Computed values

Q: What does r²SCAN give for epsilon-TaN (space group P-62m)?
A: The a-axis CTE at 300 K is 3.4 ×10⁻⁶ K⁻¹, the thermal expansion coefficient along the b axis at 300 K is 3.4 ×10⁻⁶ K⁻¹ and the αc(300 K) is 5.4 ×10⁻⁶ K⁻¹.
In experiments on TaN (P-62m), the linear thermal expansion coefficient is 3.2 10⁻⁶/K (ε, hexagonal).

Task: estimate the r²SCAN result for Y₂SiO₅ (space group P2₁/c).
Answer: a-axis CTE at 300 K 5.7 ×10⁻⁶ K⁻¹, thermal expansion coefficient along the b axis at 300 K 13.9 ×10⁻⁶ K⁻¹ and αc(300 K) 3.9 ×10⁻⁶ K⁻¹
When Y2SiO5 (C2/c) is measured, the linear thermal expansion coefficient is 8 10⁻⁶/K (approximate value).